First-principles data

r2SCAN predicts that cubic ScHfPtCu [F-43m, #216] has a plasma frequency of 3.94 eV, a rms Fermi velocity of 4.05 ×10⁵ m/s and a resistivity times mean free path of 13.3 ×10⁻¹⁶ Ω m².